Computed values

We ran PET-OMat-S (machine-learned potential) on tetragonal Pd$_{2}$InSn [P4/mmm, no. 123] and found that its unit cell volume (4 atoms) is 74.24 Å³.
We ran PET-OMat-S (machine-learned potential) on orthorhombic ordered Zr$_{0.5}$Ti$_{0.5}$Si$_{2}$ [Amm2, no. 38] and found that its unit cell volume (12 atoms) is 187.3 Å³.
We ran PET-OMAD-S (machine-learned potential) on MoIr [R-3m] and found that its unit cell volume (hexagonal axes, Z = 3) is 87.77 Å³.
We ran MACE-MPA-0 (machine-learned potential) on rhombohedral Hf$_{2}$Zr$_{2}$SnO$_{10}$ [R$\bar{3}$m, no. 166] and found that its unit cell volume (hexagonal axes) is 502.0 Å³, its number of formula units Z is 3 and its volume per atom is 11.16 Å³.
We ran r²SCAN on TlAgF6 [P-1] and found that its unit cell volume is 108.6 Å³ and its number of atoms in the cell is 8.
We ran r2SCAN+rVV10 on monoclinic GeBr$_{2}$F$_{10}$ [P2$_{1}$/c, no. 14] and found that its unit cell volume (26 atoms) is 369.5 Å³.
When beta-quartz germanium dioxide is calculated with revPBE, the unit cell volume (Z = 3) is 154.9 Å³.
When monoclinic Fe$_{2}$Ge$_{3}$O$_{8}$ [C2/m, no. 12] is calculated with r2SCAN+U, the unit cell volume is 275.9 Å³ and the number of atoms in the cell is 26.
We ran r2SCAN+rVV10 on 1T-manganese diselenide and found that its unit cell volume is 62.65 Å³ and its number of atoms in the cell is 3.
We ran HSE06+D3 on PbHg3Si2F18 [P-3] and found that its unit cell volume is 327.8 Å³, its number of atoms in the cell is 24 and its volume per atom is 13.66 Å³.
We ran r2SCAN+rVV10 on orthorhombic BaPdPuSe$_{3}$ [Cmcm, no. 63] and found that its unit cell volume (24 atoms) is 619.7 Å³ and its volume per atom is 25.82 Å³.
We ran BEEF-vdW on orthorhombic Pd$_{5}$AuBi$_{4}$ [Immm, no. 71] and found that its unit cell volume (Z = 2) is 450.3 Å³.
We ran GGA-PBE on tetragonal MoCoNiSi$_{6}$ [I4mm, no. 107] and found that its unit cell volume (18 atoms) is 251.3 Å³.
We ran r2SCAN50 on SC16 GaAs [Pa-3] and found that its unit cell volume (Z = 8) is 326.3 Å³.
When low quartz (silica) is calculated with MACE-MPA-0 (machine-learned potential), the unit cell volume is 120.4 Å³ and the number of atoms in the cell is 9.
We ran r²SCAN on Hf2TiMoN4 [P2/m] and found that its unit cell volume is 85.92 Å³, its number of formula units Z is 1 and its volume per atom is 10.74 Å³.
When Zn4SiGeO8 [F-43m] is calculated with GGA-PBEsol, the unit cell volume is 559.9 Å³ and the number of atoms in the cell is 56.
We ran SevenNet-l3i5 (machine-learned potential) on Ba3Sr3Pb2SbGe3 [C2] and found that its unit cell volume is 859.5 Å³ and its number of formula units Z is 2.
We ran PBE0 on trigonal lithium hexafluorosilicate [P312, no. 149] and found that its unit cell volume (Z = 1) is 89.91 Å³.
When rhombohedral Mg$_{5}$Zn$_{2}$O$_{7}$ [R$\bar{3}$m, no. 166] is calculated with HSE, the unit cell volume (hexagonal axes, 42 atoms) is 395.6 Å³.
When MnCoLi2 [P4/mmm] is calculated with rVV10, the unit cell volume is 50.92 Å³ and the number of formula units Z is 1.
We ran PET-OMAD-S (machine-learned potential) on hexagonal CaPtP [P6$_{3}$/mmc, no. 194] and found that its unit cell volume is 117.1 Å³ and its number of atoms in the cell is 6.
When B2NP [P-4m2] is calculated with GGA-PBEsol, the unit cell volume (8 atoms) is 68.22 Å³ and the volume per atom is 8.527 Å³.
We ran r2SCAN+rVV10 on LiLa2FeO6 [R-3] (remark: not the ground state) and found that its unit cell volume (hexagonal axes, Z = 3) is 331.9 Å³.